| Formula | Symmetry | System | Method | Result |
|---|---|---|---|---|
| Nb2CN | Pmmn | - | r2SCAN | calculated band gap 0.00 eV |
| calcium tantalum molybdenum oxide (Ca2TaMoO6) | P2_1/c | evaluated at temperature T = 600 K | r²SCAN+U | cutoff frequency for 50% of the phonon heat transport in 100 nm grains 80 1/cm; cutoff frequency for 90% of the phonon heat transport in 100 nm grains 312 1/cm |
| intermetallic Ca3Pd2Ag2 | Cmmm | - | r2SCAN | NN Pd–Pd separation 2.73 angstrom; d_NN(Pd–Ag) 2.75 angstrom; d_NN(Ca–Pd) 2.89 angstrom; d_NN(Ca–Ag) 3.19 angstrom |
| lead hafnium titanium oxide (Pb2HfTiO6) | P4/mmm | ordering with P4/mmm symmetry, 67% of pairs unlike | HSE06+BSE | 589 nm refractive index with excitonic contributions included 2.752 |